[r2SCAN] diamond-cubic Ge (Fd-3m): volume of the unit cell (8 atoms) = 183.1 Å³
[vdW-DF-cx] Nb (Im-3m): unit cell volume (2 atoms) = 35.32 Å³
[vdW-DF-cx] Hg2Zn5Te7 (I-4m2): unit cell volume (Z = 2) = 864.6 Å³
[HSE06] Zr3Ni4 (I4/mmm, no. 139): volume of the unit cell (14 atoms) = 217.0 Å³, volume per atom = 15.50 Å³
[HSE06] CePa2O7 (Immm, no. 71): cell volume = 234.4 Å³, number of atoms in the cell = 20
[r²SCAN+rVV10] TaNb2Te5 (C2/m, no. 12): cell volume V (160 atoms) = 4270 Å³
[PBE] Ga6SbPS4 (C2/m, no. 12): unit cell volume (Z = 2) = 467.1 Å³, volume per atom = 19.46 Å³
[optB88-vdW] LaIn2Al (P4/mmm, no. 123): unit cell volume (Z = 1) = 105.2 Å³
[r2SCAN] MnPd4Ag (P4/mmm): unit cell volume (Z = 2) = 183.0 Å³
[r2SCAN] La2Rh2Au (Cmmm, no. 65): volume of the conventional unit cell = 232.2 Å³, number of formula units Z = 2
[MACE-MPA-0 (machine-learned potential)] UFeGa5 (P4/mmm, no. 123): volume of the unit cell = 122.9 Å³, number of atoms in the cell = 7, volume per atom = 17.56 Å³
[PBEsol] BeCa3O4 (I-42m, no. 121): conventional cell volume (16 atoms) = 204.9 Å³, volume per atom = 12.81 Å³
[vdW-DF-cx] zinc-blende GaSb (F-43m): unit-cell volume = 230.5 Å³, number of atoms in the cell = 8
[r2SCAN] ZrPd2Pt8 (C2/m, no. 12): conventional cell volume (22 atoms) = 343.9 Å³
[BEEF-vdW] Y4Cu2LiAgC2 (I4/mmm, no. 139): unit-cell volume = 386.4 Å³, number of atoms in the cell = 20, volume per atom = 19.32 Å³
[PBEsol] vacancy-ordered double perovskite Cs2SnCl6: unit cell volume (Z = 4) = 1108 Å³, volume per atom = 30.78 Å³
[vdW-DF3-opt2] half-Heusler TiPtSn (F-43m): cell volume V (12 atoms) = 236.9 Å³
[PBEsol] In8O8Te3S (P4/mmm, no. 123): volume of the unit cell = 337.9 Å³, number of formula units Z = 1
[r2SCAN] orthorhombic CuS (Cmcm, no. 63): cell volume = 402.0 Å³, number of formula units Z = 12, volume per atom = 16.75 Å³
[r2SCAN] Mg2VO4 (I4_1/amd, no. 141): unit cell volume (Z = 4) = 288.4 Å³
[r2SCAN] Y2GaN3 (Immm): unit cell volume (12 atoms) = 157.1 Å³
[PBEsol] BaHgS2 (Pmc21): volume of the conventional unit cell = 433.6 Å³, number of atoms in the cell = 16
[PBEsol] KSn2PCl6 (P4/mmm, no. 123): unit-cell volume = 298.5 Å³, number of atoms in the cell = 10
[rev-vdW-DF2] rock-salt GeSe: unit cell volume = 185.1 Å³, number of formula units Z = 4